* rhombohedral Sc<sub>3</sub>Hf<sub>4</sub>TaN<sub>8</sub> [#166]: r2SCAN meta-GGA unit cell volume (hexagonal axes) 543.4 Å³, number of formula units Z 3, volume per atom 11.32 Å³
* cubic LiTaRhIn [#216]: r2SCAN meta-GGA unit cell volume (Z = 4) 249.6 Å³
* Ba2SnBrF5 [P4mm]: r2SCAN meta-GGA unit cell volume (Z = 1) 181.0 Å³
* rhombohedral Cs<sub>2</sub>Cu<sub>4</sub>Te<sub>3</sub>S<sub>12</sub> [#146]: r2SCAN+rVV10 unit cell volume (hexagonal axes, 63 atoms) 1831 Å³